Computed values

[DFT-r2SCAN] ScIr5Al4 in P4/mmm: E_hull = 12 meV atom⁻¹, E_coh = 6.45 eV/atom, electronic DOS g(E_F) = 0.30 per eV per atom, Sommerfeld parameter γ from the bare DOS at E_F = 7.1 mJ/(mol K²), crystal density = 13.14 g/cc, formation energy with SOC = -1.023 eV/atom